Simulation summary

When Au₂BaF₈ in #82 is calculated with r2SCAN meta-GGA, the electrons per atom (filled shells, Ba 5p) is 6.0, the band centre from the valence band top (filled shells, Ba 5p) is -9.30 eV, the electrons per atom (filled shells, Au 5d) is 8.6, the band centre from the valence band top (filled shells, Au 5d) is -2.50 eV, the electrons per atom (filled shells, F 2p) is 5.6 and the band centre from the valence band top (filled shells, F 2p) is -2.55 eV. When ScZrNiSi2 in C2/m is calculated with r2SCAN meta-GGA, the elastic constant (C11) is 262 GPa, the elastic constant (C12) is 96.6 GPa, the elastic constant (C13) is 82.7 GPa, the elastic constant (C22) is 250 GPa, the elastic constant (C23) is 89.2 GPa and the elastic constant (C33) is 255 GPa. We ran r2SCAN meta-GGA on ScZrRuPt in F-43m and found that its volume is 17 Å³/atom. We ran DFT (PBEsol) on SnHgNa₂Cl₆ in #146 and found that its calculated smallest direct gap is 1.941 eV. When Pb3SiSe in Imma (on the lattice of Ba3SiSe) is calculated with r2SCAN meta-GGA, the density of states within about 0.2 eV of the Fermi level is 0.572 states/eV per atom. We ran r2SCAN meta-GGA on Bi₂PtNbHf₄ in #140 and found that its formation energy is -0.4 eV/atom. When Zn₂CoHf in #59 is calculated with r2SCAN meta-GGA, the shear modulus is 41.5 GPa, the Young's modulus is 112 GPa, the Poisson ratio is 0.35, the density is 10.5 g/cm³, the hydrostatic bulk modulus is 127 GPa and the universal anisotropy index is 1.8. When a Mg_Ga center in AlGaSr₂Se₅ in #36 is calculated with r2SCAN+rVV10 with HSE06 band edges (remark: further charges may be stable), the zero phonon line (electron capture at charge 0) is 1.87 eV, the relaxation energy (electron capture at charge 0) is 0.69 eV, the mean phonon energy (electron capture at charge 0) is 25 meV, the lower bound on the Huang Rhys factor (electron capture at charge 0) is 28.1, the classical barrier to nonradiative capture (electron capture at charge 0) is 0.50 eV and the emission peak if radiative (electron capture at charge 0) is 1.18 eV. When the (1 0 1) NbSc₂B₅ surface in #63 is calculated with r2SCAN meta-GGA, the work function is 3.8 eV. When n-type conduction in Mg₂Cs₃Cl₇ in #139 is calculated with r2SCAN with spin–orbit coupling, the Seebeck coefficient at 900 K (doping 1e+18 per cm³) is -538 μV/K, the Seebeck coefficient at 900 K (doping 1e+19 per cm³) is -341 μV/K and the Seebeck coefficient at 900 K (doping 1e+20 per cm³) is -156 μV/K. We ran r2SCAN meta-GGA on the (1 1 1) cubic Laves phase Pt₂Y surface (outermost layer half a plane of Y, subsurface 3 Pt) and found that its work function is 3.1 eV. When interstitial F in CaF2 in Fm-3m is calculated with HSE06 hybrid DFT (remark: the host may rearrange around F_i(+1)), the transition level above valence band (+1/0) is 0.77 eV and the transition level below conduction band (+1/0) is 8.68 eV. When In₂Pd₉Y in #123 is calculated with r2SCAN meta-GGA, the states at the Fermi level per eV per atom of its element (Y 4d) is 0.37, the states at the Fermi level per eV per atom of its element (Pd 4d) is 0.65, the states at the Fermi level per eV per atom of its element (In 5s) is 0.17 and the states at the Fermi level per eV per atom of its element (In 5p) is 0.18. When Pm-3m CoAl(110) on F-43m ZnS(110) is calculated with r2SCAN+rVV10, the shortest distance across is 2.29 Å and the interface dipole is 1.16 eV. When Al₄RuSc in #51 is calculated with r2SCAN meta-GGA, the interband ε2 (3 eV) is 15 and the interband ε2 (5 eV) is 9.5. We ran r2SCAN meta-GGA on Al₅Cu₃Ba₂ in #72 and found that its field gradient Vzz (Ba) is 1.14 ×10²¹ V/m², its field gradient's asymmetry (Ba) is 0.01, its quadrupole coupling size (Ba) is 6.52 MHz and its highest NQR line (Ba) is 3.26 MHz. When Gd2Ni2O5 in P4/mmm is calculated with r2SCAN+U, the electron density of states mass is 0.88 m_e, the effective density of conduction states at 300 K is 2.1e+19 per cm³, the distance to the next conduction band of its spin is 0.61 eV, the hole mass is 1.0 m_e, the hole density of states mass is 4.5 m_e and the effective density of valence states at 300 K is 2.4e+20 per cm³. We ran r2SCAN meta-GGA on Al₂MgSiN₄ in #7 and found that its density is 3.21 g/cm³, its energy above competing phases is 27 meV/atom and its cohesive energy is 5.56 eV/atom. When RuY₆O₁₂ in #148 is calculated with r2SCAN meta-GGA (remark: without LO-TO splitting), the highest zone-center phonon frequency is 677 cm-1. When SnAu₂As in #166 is calculated with r2SCAN meta-GGA, the shear modulus is 20.4 GPa, the Young's modulus is 57.0 GPa, the Poisson ratio is 0.40, the density is 11.5 g/cm³, the hydrostatic bulk modulus is 95.1 GPa and the universal anisotropy index is 6.7. When La5Ga4 in C2/m is calculated with r2SCAN meta-GGA, the elastic constant (C46) is -3.4 GPa. When the Zn_Al-O_N associate in w-aluminum nitride is calculated with r2SCAN meta-GGA, the transition level above valence band (+1/0) is -0.08 eV. We ran r2SCAN meta-GGA on In₆TiHfSc₄ in #139 and found that its spin polarisation near the Fermi level is 16.84 % and its largest spin moment on one atom is 0.934 μB. We ran r2SCAN with spin–orbit coupling on Pt₃Pd₂Rh₃ in #12 and found that its magnetic anisotropy constant is 5.80 MJ/m³, its magnetic anisotropy energy is 1.4 meV per magnetic atom, its magnetic anisotropy field is 37 T, its magnetic hardness parameter is 6.89 and its spin magnetisation is 0.39 T. When Al₂₀Ti₂Y in #227 is calculated with r2SCAN meta-GGA, the plasma frequency is 2.93 eV, the rms Fermi velocity is 4.49 ×10⁵ m/s and the resistivity times mean free path is 29.1 ×10⁻¹⁶ Ω m². When Cr2FeNi9 in P4/mmm is calculated with r2SCAN meta-GGA, the log moment slope with log volume is 1.33 and the hydrostatic bulk modulus is 195 GPa. When AgTeSe₂ in #31 is calculated with r2SCAN+rVV10, the states at the Fermi level per eV per atom of its element (Ag 4d) is 0.11, the states at the Fermi level per eV per atom of its element (Te 5s) is 0.008, the states at the Fermi level per eV per atom of its element (Te 5p) is 0.22 and the states at the Fermi level per eV per atom of its element (Se 4p) is 0.34. We ran r2SCAN meta-GGA on Zn₄TiHf in #216 and found that its sizes of spin moments (with spin-orbit coupling, Hf) is 0.44 μB, its sizes of spin moments (with spin-orbit coupling, Ti) is 1.41 μB and its net spin moment (with spin-orbit coupling) is 2.60 μB per formula unit. We ran r2SCAN+D3(BJ) on ReWSe₃Te in #156 and found that its formation energy is -0.3 eV/atom. We ran r2SCAN+rVV10 with HSE06 band edges on cubic RbCl(100) covered by fluorite-type HgF₂(111) and found that its valence offset (film less substrate) is -0.42 eV and its conduction offset (film less substrate) is -4.22 eV. We ran r2SCAN+rVV10 on C49 ZrSi₂(001)/cubic GeTe(100), lattice match 4 (remark: this method failed a lab check: work of separation) and found that its work of separation is 1.13 J/m². We ran r2SCAN+U on NiSn(PO4)2 in P21/m and found that its gap slope with pressure is 24.9 meV/GPa, its calculated gap slope with log volume is -1.49 eV, its calculated least direct gap slope with log volume is -0.85 eV, its log moment slope with log volume is -0.03 and its hydrostatic bulk modulus is 59.8 GPa.